Computed values

- CaMgO₆Sn₂ [R3]: RPA@r2SCAN formation energy referenced to the R3̄ phases of CaSnO₃ and MgSnO₃ 14.22 meV atom⁻¹